First-principles data

compound & symmetry & theory & result \\
\hline
Mg2 S2 Te3 Zn3 & R3m & GGA-PBEsol & unit cell volume (hexagonal axes) 779.8 Å³; number of atoms in the cell 30 \\
Ni1 O5 Sn2 & Cmcm & r2SCAN+U+rVV10 & cell volume 409.3 Å³; number of formula units Z 4 \\
Co3 Fe2 Y1 & R3m & r²SCAN & cell volume V (hexagonal axes) 250.0 Å³; number of atoms in the cell 18 \\
C10H10Cl2CdN6O2 & P-1 & HSE06+D3 & cell volume V 337.3 Å³; number of atoms in the cell 31; volume per atom 10.88 Å³ \\
Al2 Ga1 In1 S6 & R3 & MACE-MPA-0 (machine-learned potential) & unit cell volume (hexagonal axes) 575.0 Å³; number of formula units Z 3; volume per atom 19.17 Å³ \\
In4 S3 Se1 & Pm & GGA-PBEsol & cell volume V 189.9 Å³; number of atoms in the cell 8; volume per atom 23.74 Å³ \\
Pt1 Rh3 & Cmmm & GGA-PBEsol & unit-cell volume 111.0 Å³; number of atoms in the cell 8 \\
Cs2Pb2Cl3IBr2 & Pmm2 & PET-MAD-S 1.6 (machine-learned potential) & volume of the unit cell (10 atoms) 406.3 Å³ \\